Calculated properties

When wurtzite CdS (P6_3mc) is calculated with PW91, the volume of the conventional unit cell (4 atoms) is 103.2 Å³. We ran r²SCAN on cubic RuNb7 (Im-3m) and found that its volume of the conventional unit cell is 276.1 Å³ and its number of atoms in the cell is 16. We ran r²SCAN on orthorhombic Al2YO3N (Cmcm) and found that its volume of the conventional unit cell (Z = 4) is 271.0 Å³. We ran RPBE on AlB2-type ScB2 and found that its volume of the conventional unit cell (3 atoms) is 30.75 Å³.